Simulation summary

We ran DFT (r2SCAN) on MgZn2MoN4 [I-42m] and found that its high-frequency dielectric constant ε∞ is 6.45, its phonon contribution to the static permittivity is 6.50, its n is 2.54, its Δn is 0.199, its sub-gap reflectivity R is 0.189 and its electronic part of the polarisability (αel) is 15.1 Å³ per formula unit.
When Ca2 P2 Zn1 [Cmc2_1] is calculated with hybrid DFT (HSE06), the high-frequency dielectric constant ε∞ is 7.95, the n is 2.82, the Δn is 0.048, the sub-gap reflectivity R is 0.227 and the electronic part of the polarisability (αel) is 18.3 Å³ per formula unit.